DFT results

Crystal  Symmetry  System  Functional  Remark  Result
Sn(100) on Ga2O3(010) (β-gallia structure)  -  -  r2SCAN+rVV10 with HSE06 band edges  -  electron barrier 0.908 eV
Mg₅Pt₃  C2/m, #12  -  r2SCAN  -  states at Fermi level with spin-orbit coupling 0.31 per eV per atom; cohesive energy with spin-orbit coupling 3.71 eV/atom
Cu₂NiMn₃(PO₄)₆  P1, #1  -  HSE06  -  calculated band gap 1.91 eV
LaBiO₄  C2/c, #15  V_La  HSE06  -  transition level above valence band (+2/+1) 1.32 eV; transition level below conduction band (+2/+1) 1.14 eV; transition level above valence band (+1/-1) 1.46 eV; transition level below conduction band (+1/-1) 0.99 eV; transition level above valence band (-1/-3) 2.43 eV; transition level below conduction band (-1/-3) 0.02 eV
Ca₂NiPt₄Si₃  P4̄m2, #115  -  r2SCAN  -  quadrupole coupling size (Ni) 6.33 MHz; highest NQR line (Ni) 3.16 MHz
C₆H₆AgClO₄  Cmcm, #63  -  r2SCAN and r2SCAN+rVV10  -  electronic permittivity 3.10; ionic permittivity 2.29; refractive index 1.76; birefringence 0.195; reflectance below the gap 0.076; electronic polarisability 17.4 Å³ per formula unit
La₃PdPt₂  R3̄c, #167  -  r2SCAN  -  states at Fermi level with spin-orbit coupling 0.57 per eV per atom
amorphous B₂O₃-GeO₂-TiO₂ (molar ratio 44.9:29:26.1)  -  -  r2SCAN with HSE06's shift  a learned potential made the glass  calculated Tauc gap 4.914 eV; refractive index at 633 nm 1.656